1. Pt5Zn [Cmmm]: BLYP unit cell volume 195.1 Å³, number of formula units Z 2
2. Al2CuZr6 [P-62m, #189]: DFT-r2SCAN unit cell volume 185.1 Å³, number of atoms in the cell 9
3. NbSb2Ta [Imm2, #44]: DFT-PBEsol unit cell volume 165.4 Å³, number of atoms in the cell 8
4. Cs2LiP [Cmcm, #63]: r2SCAN+rVV10 unit cell volume (Z = 4) 549.1 Å³
5. zinc-blende aluminum antimonide: DFT-PBEsol unit cell volume (Z = 4) 232.9 Å³, volume per atom 29.11 Å³
6. InPSc2 [R-3m, #166]: GAM unit cell volume (hexagonal axes, 12 atoms) 265.4 Å³
7. O8SiSn3 [P3_221, #154]: DFT-r2SCAN unit cell volume 560.2 Å³, number of atoms in the cell 36
8. Ag16Hg6LiO32RuSi8 [P1, #1]: DFT-r2SCAN unit cell volume (64 atoms) 887.7 Å³, volume per atom 13.87 Å³
9. CsGaTe2 [I4/mcm, #140]: r2SCAN+rVV10 unit cell volume 583.2 Å³, number of formula units Z 4
10. CaVS3 [Cmc21]: SevenNet-0 (machine-learned potential) unit cell volume 418.8 Å³, number of atoms in the cell 20
11. Cd4Hg2SeTe5 [Cm, #8]: Stillinger-Weber (force field) unit cell volume 787.3 Å³, number of atoms in the cell 24, volume per atom 32.80 Å³
12. mercury polonide (HgPo) [Fm-3m, #225]: r2SCAN+rVV10 unit cell volume 238.5 Å³, number of formula units Z 4
13. Hf2Ir3 [I4/mmm, #139]: PET-OMAD-S (machine-learned potential) unit cell volume (Z = 2) 166.7 Å³
14. N4TaTi2Zr [Pmm2, #25]: SevenNet-l3i5 (machine-learned potential) unit cell volume 84.08 Å³, number of atoms in the cell 8
15. Ga2PaRh [Cmcm, #63]: DFT-PBE unit cell volume (Z = 4) 293.4 Å³
16. BaCu7Tl3P16 [P-43n]: DFT-r2SCAN unit cell volume (Z = 2) 979.6 Å³
17. β-lithium aluminide: RPBE unit cell volume 264.0 Å³, number of formula units Z 8
18. Chevrel phase MgMo6S8: DFT-r2SCAN unit cell volume (hexagonal axes) 820.4 Å³, number of formula units Z 3, volume per atom 18.23 Å³
19. Ba16O24PbPt7 [Amm2, #38]: DFT-r2SCAN unit cell volume (Z = 2) 1722 Å³
20. zirconium trisulfide (ZrS3) [P2_1/m, #11]: GFN1-xTB (tight binding) (remark: doubtful: it relaxed to a cell whose proportions differ from the given one's by over 8%) unit cell volume 151.8 Å³, number of atoms in the cell 8, volume per atom 18.97 Å³
21. infinite-layer SrCuO2 [P4/mmm]: vdW-DF unit cell volume (Z = 1) 57.16 Å³
22. In4PSb3 [Pmm2]: DFT-PBE unit cell volume 272.9 Å³, number of formula units Z 1, volume per atom 34.11 Å³
23. Mg3Se2Te2Zn [Pmm2, #25]: PET-OMAD-S (machine-learned potential) unit cell volume 227.4 Å³, number of atoms in the cell 8
24. Cu2LiS2 [I-42d, #122]: DFT-r2SCAN unit cell volume 307.4 Å³, number of atoms in the cell 20
25. AlFe14Mn [Cmmm, #65]: MACE-MPA-0 (machine-learned potential) unit cell volume (Z = 2) 377.3 Å³, volume per atom 11.79 Å³
26. Al5As4LiS2 [Pmc2_1, #26]: r2SCAN+rVV10 unit cell volume 523.2 Å³, number of atoms in the cell 24, volume per atom 21.80 Å³
27. BaV2P2 [I4/mmm]: PET-OMat-S (machine-learned potential) unit cell volume 199.8 Å³, number of formula units Z 2, volume per atom 19.98 Å³
28. Sc2SbAs [R-3m]: PET-OMAD-S (machine-learned potential) unit cell volume (hexagonal axes) 263.9 Å³, number of formula units Z 3
29. AlTi2W [Fm-3m, #225]: DFT-r2SCAN unit cell volume 254.6 Å³, number of atoms in the cell 16
30. tetragonal sodium thioantimonate: DFT-r2SCAN unit cell volume 373.4 Å³, number of atoms in the cell 16, volume per atom 23.34 Å³
31. AcSbS3 [P212121]: r2SCAN+rVV10 unit cell volume (Z = 4) 530.4 Å³
32. AuGaNi2 [P4/mmm, #123]: WC unit cell volume (4 atoms) 51.81 Å³, volume per atom 12.95 Å³